First-principles data

[r2SCAN+U] tetragonal NiFe2O4(0 0 1) surface in P4122, on: cation: E_ads(CO) on a metal or metalloid ion = -0.76 eV, E_ads(H2O) on a metal or metalloid ion = -0.70 eV